| compound | space group | method | result |
|---|---|---|---|
| monoclinic HfSSe | No. 12 | rev-vdW-DF2 | unit cell volume (12 atoms) 282.6 Å³ |
| tetragonal Pd₄Mg₃Al | No. 139 | r2SCAN meta-GGA | unit-cell volume 244.4 Å³; number of formula units Z 2 |
| tetragonal Fe₆Co₆PtNi | No. 99 | EAM (force field) | unit-cell volume (Z = 1) 160.4 Å³ |
| monoclinic YAlI₄ | No. 12 | r2SCAN+rVV10 | cell volume 480.7 Å³; number of atoms in the cell 12; volume per atom 40.06 Å³ |
| tetragonal NbAs | No. 109 | DFT (PBEsol) | unit cell volume (8 atoms) 137.2 Å³ |
| tetragonal Ca₂ZnN₂ | No. 139 | DFT (PBEsol) | unit cell volume 157.1 Å³; number of atoms in the cell 10 |
| orthorhombic BaLaFeO₄ | No. 62 | r2SCAN+U | cell volume 420.3 Å³; number of formula units Z 4; volume per atom 15.01 Å³ |
| rhombohedral K₂MnSnF₆ | No. 148 | r2SCAN+U | volume of the unit cell (hexagonal axes) 501.3 Å³; number of formula units Z 3; volume per atom 16.71 Å³ |
| trigonal Hg₃Zn₅S₇Se | No. 156 | PET-MAD-S 1.6 (machine-learned potential) | volume of the unit cell 356.3 Å³; number of atoms in the cell 16 |
| monoclinic CoPt₂Ni | No. 8 | SevenNet-l3i5 (machine-learned potential) | volume of the conventional unit cell 107.4 Å³; number of atoms in the cell 8; volume per atom 13.43 Å³ |
| tetragonal B₂AsSb | No. 115 | DFT-LDA | volume of the conventional unit cell (4 atoms) 60.94 Å³ |
| Zr3NiPt2In2Te | Imm2 | DFT (PBEsol) | unit cell volume 369.0 Å³; number of atoms in the cell 18; volume per atom 20.50 Å³ |